Computed values

Within r2SCAN+rVV10, Fe_Cr in CCrHfN (Cm) (1 in every 8 substituted) (remark: doubtful: the moment doesn't fit the electron count, so bands are partly filled on this k-mesh) is found to have a total spin magnetic moment of the cell of 1.685 Bohr magnetons and a highest spin moment of any atom of 3.395 Bohr magnetons.
Within DFT-LDA, Mn_Si (site 2 of 3) in orthorhombic BaSi₂ (1 in every 16 substituted) (remark: doubtful: the moment doesn't fit the electron count, so bands are partly filled on this k-mesh) is found to have a total spin magnetic moment of the cell of 4.642 Bohr magnetons and a highest spin moment of any atom of 3.434 Bohr magnetons.
N substituting for O (4-fold site) in CaBi2SnO6 (R3) (1 in 18) was studied in HSE06 hybrid DFT, where its total spin magnetic moment of the cell equals 1 Bohr magnetons and its highest spin moment of any atom equals 0.518 Bohr magnetons.
V_Eu× in ClEu₂H₃ (P-3m1) (simulation box of 24 atoms) was studied in PBEsol+SOC (remark: doubtful), where its total spin magnetic moment of the cell equals 46.72 Bohr magnetons, its highest spin moment of any atom equals 6.454 Bohr magnetons and its maximum absolute site-resolved orbital moment m_orb equals 0.538 Bohr magnetons.
Within r2SCAN meta-GGA, Oᵢ× in Au₂Ba₅Sr₂ (P-3m1) (simulation box of 36 atoms) (remark: doubtful: the moment doesn't fit the electron count, so bands are partly filled on this k-mesh) is found to have a total spin magnetic moment of the cell of 1.539 Bohr magnetons and a highest spin moment of any atom of 0.341 Bohr magnetons.
C_N (next to 2 Al, 1 Ga and 1 In) in Al₃GaInN₅ (Cm) (1 in every 15 substituted) was studied in optPBE-vdW, where its total spin magnetic moment of the cell equals 0.999 Bohr magnetons and its highest spin moment of any atom equals 0.248 Bohr magnetons.
V_Rb× (7-fold site) in glaserite-type LuO₈P₂Rb₃ (simulation box of 42 atoms) was studied in r2SCAN-L, where its total spin magnetic moment of the cell equals 1 Bohr magnetons and its highest spin moment of any atom equals 0.102 Bohr magnetons.
P_O (site 1 of 4) in Ga₄O₇Sr (C2/c) (1 in every 14 substituted) was studied in LAK (remark: doubtful), where its total spin magnetic moment of the cell equals 0.500 Bohr magnetons and its highest spin moment of any atom equals 0.175 Bohr magnetons.
A neutral Cu interstitial in RuAgBi2O6 (R3) (30-atom cell) was studied in r2SCAN meta-GGA, where its total spin magnetic moment of the cell equals 8 Bohr magnetons and its highest spin moment of any atom equals 1.561 Bohr magnetons.
Al_Zn in CoO₆Sr₃Zn (R-3c) (1 in every 4 substituted) was studied in HSE06 hybrid DFT (remark: doubtful), where its total spin magnetic moment of the cell equals 3 Bohr magnetons.
Within WC, a neutral P vacancy (next to 4 Al) in InAl5P6 (C222) (24-atom cell) (remark: doubtful: the moment doesn't fit the electron count, so bands are partly filled on this k-mesh) is found to have a total spin magnetic moment of the cell of 0.798 Bohr magnetons and a highest spin moment of any atom of 0.053 Bohr magnetons.
Within rVV10, Fe_Sn (site 2 of 4) in HfS₂Se₈Sn₄ (P3m1) (1 in every 12 substituted) (remark: doubtful: the moment doesn't fit the electron count, so bands are partly filled on this k-mesh) is found to have a total spin magnetic moment of the cell of 1.577 Bohr magnetons and a highest spin moment of any atom of 1.764 Bohr magnetons.